At the PBEsol level, CdCu2O4Si [P-3m1] shows a unit cell volume (Z = 1) of 93.93 Å³.
At the r²SCAN level, BiMoN3 [Cmcm] shows a unit cell volume (20 atoms) of 291.7 Å³.
According to PBEsol, ordered Sn0.25Si0.5Ge0.25O2 [P2] has a unit cell volume (12 atoms) of 109.3 Å³.
At the PBEsol level, IrAlO4 [I41md] shows a unit cell volume of 234.0 Å³ and a number of formula units Z of 4.
According to r²SCAN, LiN3Sn2 [Cmc2_1] has a cell volume V (Z = 4) of 338.2 Å³.
At the HSE06 level, Ag3As2Cs2Rb [R-3m] shows a cell volume V (hexagonal axes) of 805.9 Å³ and a number of formula units Z of 3.
At the r²SCAN level, BaCuMnSe3 [Cmcm] shows a volume of the unit cell of 561.6 Å³ and a number of atoms in the cell of 24.
At the PBEsol level, GaHgO6Sn2 [R3] shows a cell volume V (hexagonal axes, Z = 3) of 372.3 Å³ and a volume per atom of 12.41 Å³.